DFT results

RbScBr4 (P2_1, no. 4), temperature: 300 by Boltzmann equation in PET-MAD, on a structure that the potential relaxed and DFT didn't -> mean ratio of phonon linewidth to phonon frequency at 300 K from the Boltzmann equation with MLIP force constants 10.58 %